DFT results

* orthorhombic BaPbSn2O6 [Amm2]: rev-vdW-DF2 unit-cell volume 284.0 Å³, number of formula units Z 2
* orthorhombic Al2GeO5 [Pmmn]: DFT-HSE06 unit-cell volume (Z = 2) 155.7 Å³, volume per atom 9.730 Å³
* orthorhombic ordered In0.75Al0.125Ga0.125S [Amm2]: DFT-PBE unit-cell volume (32 atoms) 874.1 Å³
* tetragonal copper(I) azide [I4_1/amd]: DFT-r2SCAN unit-cell volume (32 atoms) 403.5 Å³
* monoclinic Cd3O2Cl2 [P2_1/c]: DFT-HSE06 unit-cell volume 263.9 Å³, number of atoms in the cell 14, volume per atom 18.85 Å³
* Cu2InSn [Pmc21]: DFT-PBEsol unit-cell volume 139.3 Å³, number of atoms in the cell 8
* 2H-BaCoO3 [P63/mmc]: DFT-PBEsol unit-cell volume (10 atoms) 128.9 Å³
* LaAuSe [P63/mmc]: r2SCAN+rVV10 unit-cell volume 294.5 Å³, number of formula units Z 4
* tetragonal BaAu2PAs [I4mm]: SevenNet-0 (machine-learned potential) unit-cell volume (Z = 2) 232.5 Å³
* Mn2ZnGa [I4/mmm]: DFT-r2SCAN unit-cell volume 112.3 Å³, number of atoms in the cell 8
* triclinic C16H20CoO10 [P-1]: r2SCAN+rVV10 unit-cell volume (47 atoms) 396.2 Å³
* orthorhombic BaPbSnO4 [Cmc2_1]: GAM unit-cell volume 480.5 Å³, number of atoms in the cell 28, volume per atom 17.16 Å³
* tetragonal K9Mn2As2F7 [I4/mmm]: DFT-r2SCAN unit-cell volume 856.8 Å³, number of atoms in the cell 40
* tetragonal calcium titanium sulfide [I4/mcm]: DFT-HSE06 unit-cell volume 400.0 Å³, number of atoms in the cell 20
* orthorhombic ordered Na0.75Li0.25Se [Amm2]: vdW-DF3-opt2 unit-cell volume 438.1 Å³, number of atoms in the cell 16
* InGeTe [C2/m]: r2SCAN+rVV10 unit-cell volume 373.1 Å³, number of formula units Z 4